We ran GGA-PBEsol on rhombohedral BaSr2H3O3Br3 (space group R3, no. 146) and found that its static relative permittivity is 9.1.

We ran r²SCAN on monoclinic Ca2GaSbO6 (space group P2_1/c, no. 14) and found that its static relative permittivity is 15.9.

We ran r²SCAN on NaLiB4O7 (space group Fdd2) and found that its static relative permittivity is 6.0.

When La2MgTiO6 (space group P21/c) is calculated with HSEsol, the static relative permittivity is 28.4. When it is measured, the static permittivity is 27.6 (complex perovskite, at microwave frequency).

We ran r2SCANh on cubic indium oxide and found that its static relative permittivity is 10.2.

When γ-Si3N4 (space group Fd-3m) (+1.8% shear strain between [001] and [110]) is calculated with GGA-PBEsol, the static relative permittivity is 12.6. In the lab, unstrained Si3N4 (amorphous) shows a static permittivity of 7.5 (298 K).

We ran r²SCAN on KAlC2O6 (space group R-3) and found that its static relative permittivity is 5.8.

We ran r2SCAN+U+rVV10 and HSE06 on triclinic C12H18Mn3N4O18 (space group P-1, no. 2) and found that its static relative permittivity is 5.5.